Calculations on B6CaV2 in Immm with DFT (r2SCAN) yield a stiffness coefficient c44 of 179 GPa, a stiffness coefficient c55 of 208 GPa and a stiffness coefficient c66 of 194 GPa. Calculations on clinopyroxene Ge2InNaO6 with DFT (r2SCAN) yield a stiffness coefficient c11 of 155 GPa, a stiffness coefficient c12 of 65.2 GPa, a stiffness coefficient c13 of 50.9 GPa, a stiffness coefficient c22 of 120 GPa, a stiffness coefficient c23 of 53.3 GPa and a stiffness coefficient c33 of 199 GPa. With r2SCAN+U, we obtain for B4Ni3O10Zn in P1 a stiffness coefficient c11 of 196 GPa, a stiffness coefficient c12 of 86.7 GPa, a stiffness coefficient c13 of 109 GPa, a stiffness coefficient c22 of 300 GPa, a stiffness coefficient c23 of 125 GPa and a stiffness coefficient c33 of 284 GPa. Calculations on AlPt2SrZn in I-4m2 with DFT (r2SCAN) yield a stiffness coefficient c11 of 131 GPa, a stiffness coefficient c12 of 66.9 GPa, a stiffness coefficient c13 of 93.0 GPa, a stiffness coefficient c33 of 147 GPa, a stiffness coefficient c44 of 35.6 GPa and a stiffness coefficient c66 of 22.3 GPa. With r2SCAN+rVV10, we obtain for BaTh2S5 in P21/c a stiffness coefficient c46 of 0.9 GPa. Calculations on NbSb4V in Cm with DFT (r2SCAN) yield a stiffness coefficient c46 of 7.5 GPa. With DFT (r2SCAN), we obtain for Al3In2RhY3 in P-62m a stiffness coefficient c11 of 142 GPa, a stiffness coefficient c12 of 44.8 GPa, a stiffness coefficient c13 of 56.8 GPa, a stiffness coefficient c33 of 155 GPa and a stiffness coefficient c44 of 76.3 GPa. With DFT (r2SCAN), we obtain for Ca3N3Ta in Cmcm a stiffness coefficient c44 of 56.3 GPa, a stiffness coefficient c55 of 54.6 GPa and a stiffness coefficient c66 of 61.6 GPa. Calculations on Ba2GeSe2S2 in P21/m with r2SCAN+rVV10 yield a stiffness coefficient c11 of 57.0 GPa, a stiffness coefficient c12 of 17.9 GPa, a stiffness coefficient c13 of 26.4 GPa, a stiffness coefficient c22 of 67.7 GPa, a stiffness coefficient c23 of 18.8 GPa and a stiffness coefficient c33 of 61.6 GPa. With r2SCAN+rVV10, we obtain for In2S5 in Cc a stiffness coefficient c44 of 16.0 GPa, a stiffness coefficient c55 of 20.5 GPa, a stiffness coefficient c66 of 9.7 GPa, a stiffness coefficient c15 of -0.1 GPa, a stiffness coefficient c25 of -0.1 GPa and a stiffness coefficient c35 of -5.9 GPa. Calculations on Ca4NiGa3 in Pmm2 with DFT (r2SCAN) yield a stiffness coefficient c11 of 43.6 GPa, a stiffness coefficient c12 of 33.1 GPa, a stiffness coefficient c13 of 30.9 GPa, a stiffness coefficient c22 of 92.0 GPa, a stiffness coefficient c23 of 22.0 GPa and a stiffness coefficient c33 of 58.7 GPa. With r2SCAN+rVV10, we obtain for Cs2GeSe3 in C2/m a stiffness coefficient c46 of 0.5 GPa.